Ti2W10Re3Mn (R-3m), double counting: fixed, bands: pbesol, kelvin: 600; PBEsol+DMFT at 600 K with a fixed double counting; magnetic-ion contribution to the states at the poorer edge of the DMFT gap (0 if there is no gap or a wide band sets it): 0.00 %
Sc3CrC4 (Immm, No. 71), double counting: fixed, bands: pbesol, kelvin: 600; PBEsol+DMFT at 600 K with a fixed double counting; magnetic-ion contribution to the states at the poorer edge of the DMFT gap (0 if there is no gap or a wide band sets it): 0.00 %